Computed values

r2SCAN+rVV10 gives monoclinic Bi₃Sc₆Sb₂Te [#12] a Fermi-level DOS including spin-orbit effects of 0.27 per eV per atom.
DFT-r2SCAN gives tetragonal SnPd₁₅Sc₄ [#123] a Fermi-level DOS including spin-orbit effects of 0.49 per eV per atom.
DFT-r2SCAN predicts that Sc5Ir4Ga [P4/mmm] has a Fermi-level DOS including spin-orbit effects of 0.31 per eV per atom.
DFT-r2SCAN predicts that hexagonal Co₃W₂Si [#194] has a Fermi-level DOS including spin-orbit effects of 0.93 per eV per atom and a cohesive energy including spin-orbit coupling of 5.78 eV/atom.
r2SCAN+rVV10 gives monoclinic Sn₂Cu₅Te₇ [#5] a Fermi-level DOS including spin-orbit effects of 0.27 per eV per atom.
DFT-r2SCAN predicts that tetragonal Sc₆C₂Bi₃ [#139] has a Fermi-level DOS including spin-orbit effects of 0.34 per eV per atom.
r2SCAN+rVV10 predicts that tetragonal PbTe₃ [#129] has a Fermi-level DOS including spin-orbit effects of 0.47 per eV per atom.
DFT-r2SCAN gives tetragonal AgPt₄La₂Si₃ [#115] a Fermi-level DOS including spin-orbit effects of 0.43 per eV per atom.
r2SCAN+rVV10 predicts that triclinic Os₂AgF₁₂ [#2] has a Fermi-level DOS including spin-orbit effects of 0.32 per eV per atom.
DFT-r2SCAN predicts that tetragonal AlPt₆Y [#123] has a Fermi-level DOS including spin-orbit effects of 0.70 per eV per atom and a cohesive energy including spin-orbit coupling of 5.66 eV/atom.
DFT-r2SCAN gives tetragonal AuRh₂La₂ [#127] a Fermi-level DOS including spin-orbit effects of 0.62 per eV per atom.
DFT-r2SCAN predicts that tetragonal SnMgEr [#139] has a Fermi-level DOS including spin-orbit effects of 0.31 per eV per atom.
DFT-r2SCAN predicts that trigonal MgBi₂Ba₃O₉ [#164] has a Fermi-level DOS including spin-orbit effects of 0.012 per eV per atom.
DFT-r2SCAN predicts that tetragonal InZn₂Pt₄Hf [#123] has a Fermi-level DOS including spin-orbit effects of 0.26 per eV per atom.
DFT-r2SCAN gives monoclinic In₂Au₂Rb [#12] a Fermi-level DOS including spin-orbit effects of 0.33 per eV per atom.
DFT-r2SCAN gives monoclinic AlPt₂Mg₃La₂ [#8] a Fermi-level DOS including spin-orbit effects of 0.47 per eV per atom and a cohesive energy including spin-orbit coupling of 4.14 eV/atom.
DFT-r2SCAN gives tetragonal NbHfGe [#139] a Fermi-level DOS including spin-orbit effects of 0.45 per eV per atom.
DFT-r2SCAN gives orthorhombic AuYCaSi₃ [#69] a Fermi-level DOS including spin-orbit effects of 0.37 per eV per atom.
DFT-r2SCAN predicts that orthorhombic Au₅SrGe₂ [#71] has a Fermi-level DOS including spin-orbit effects of 0.29 per eV per atom.
DFT-r2SCAN predicts that PtCu5 [Cm] has a Fermi-level DOS including spin-orbit effects of 0.33 per eV per atom and a cohesive energy including spin-orbit coupling of 4.16 eV/atom.
r2SCAN+rVV10 predicts that CaSbS2F [P4/nmm] has a Fermi-level DOS including spin-orbit effects of 0.001 per eV per atom.
DFT-r2SCAN predicts that orthorhombic IrMgP [#62] has a Fermi-level DOS including spin-orbit effects of 0.27 per eV per atom and a cohesive energy including spin-orbit coupling of 4.51 eV/atom.
r2SCAN+rVV10 gives Tl3UPu3Te8 [R-3m] a Fermi-level DOS including spin-orbit effects of 0.23 per eV per atom.
DFT-r2SCAN predicts that rhombohedral OsU₃Cs₂O₁₂ [#166] has a Fermi-level DOS including spin-orbit effects of 0.48 per eV per atom.
r2SCAN+rVV10 gives FrMnTe2 [C2/c] a Fermi-level DOS including spin-orbit effects of 0.34 per eV per atom.
r2SCAN+rVV10 predicts that Ta2PtTe7 [C2/m] has a Fermi-level DOS including spin-orbit effects of 0.15 per eV per atom.
DFT-r2SCAN predicts that tetragonal Fe₄VHf₃ [#123] has a Fermi-level DOS including spin-orbit effects of 0.58 per eV per atom and a cohesive energy including spin-orbit coupling of 5.23 eV/atom.
r2SCAN+rVV10 predicts that tetragonal AgKPo [#129] has a Fermi-level DOS including spin-orbit effects of 0.004 per eV per atom.
DFT-r2SCAN gives tetragonal Ni₂TbSb₂ [#129] a Fermi-level DOS including spin-orbit effects of 0.39 per eV per atom.
DFT-r2SCAN gives tetragonal HfAuN [#139] a Fermi-level DOS including spin-orbit effects of 0.20 per eV per atom.
r2SCAN+rVV10 predicts that Ra4RhI4 [C2/m] has a Fermi-level DOS including spin-orbit effects of 0.27 per eV per atom.
DFT-r2SCAN predicts that ScAg2Au [I-4m2] has a Fermi-level DOS including spin-orbit effects of 0.44 per eV per atom.